First-principles data

When CaSn<sub>2</sub>Y<sub>2</sub> [P4/mbm, tetragonal] is calculated with DFT-r2SCAN, the DOS at E<sub>F</sub> with SOC is 0.39 per eV per atom.

When AlIrRhSc [F-43m, cubic] is calculated with DFT-r2SCAN, the DOS at E<sub>F</sub> with SOC is 0.09 per eV per atom and the E<sub>coh</sub> with spin-orbit coupling is 5.93 eV/atom.

We ran DFT-r2SCAN on Ac<sub>2</sub>InTl [Fm-3m, cubic] and found that its DOS at E<sub>F</sub> with SOC is 0.69 per eV per atom.

We ran r2SCAN+rVV10 on As<sub>2</sub>CePu [P4/mmm, tetragonal] and found that its DOS at E<sub>F</sub> with SOC is 0.61 per eV per atom.

We ran DFT-r2SCAN on AuPd<sub>7</sub>Te<sub>2</sub> [I4/mmm, tetragonal] and found that its DOS at E<sub>F</sub> with SOC is 0.63 per eV per atom.

We ran DFT-r2SCAN on AsS<sub>2</sub>SbY<sub>4</sub> [P2/m, monoclinic] and found that its DOS at E<sub>F</sub> with SOC is 0.34 per eV per atom.

We ran DFT-r2SCAN on B<sub>2</sub>IrN<sub>2</sub>NiY<sub>2</sub> [P-4m2, tetragonal] and found that its DOS at E<sub>F</sub> with SOC is 0.33 per eV per atom and its E<sub>coh</sub> with spin-orbit coupling is 6.43 eV/atom.

We ran r2SCAN+rVV10 on La4Mn3Sb8 [I-42m] and found that its DOS at E<sub>F</sub> with SOC is 0.30 per eV per atom.